Computed values

compound	space group	functional	remark	result
Ag$_3$AsS$_3$Te	R3m, #160	PET-MAD-S 1.6 (machine-learned potential)	doubtful: it relaxed to a cell whose proportions differ from the given one's by over 8%	volume of the conventional unit cell (hexagonal axes, 24 atoms) 780.8 Å³
NaLi$_4$NBr$_2$	R$\bar{3}$m, #166	MACE-MPA-0 (machine-learned potential)	-	volume of the conventional unit cell (hexagonal axes) 399.9 Å³; number of atoms in the cell 24
BaSrSbVO6	Pm	revPBE	-	volume of the conventional unit cell 180.1 Å³; number of atoms in the cell 10; volume per atom 18.01 Å³
Na2CuAg3Cl6	C2	GGA-PBEsol	-	volume of the conventional unit cell 600.3 Å³; number of formula units Z 2
K$_4$U$_3$ZrS$_8$	R$\bar{3}$m, #166	r2SCAN+rVV10	-	volume of the conventional unit cell (hexagonal axes) 1219 Å³; number of atoms in the cell 48
ZnGa2S4	P-42m	PBEsol+D3(BJ)	-	volume of the conventional unit cell (Z = 1) 138.1 Å³; volume per atom 19.74 Å³
Au$_5$Ge	R32, #155	r2SCAN meta-GGA	-	volume of the conventional unit cell (hexagonal axes, 18 atoms) 316.7 Å³
La$_2$NiSb	Amm2, #38	MACE-MPA-0 (machine-learned potential)	-	volume of the conventional unit cell 223.7 Å³; number of formula units Z 2; volume per atom 27.97 Å³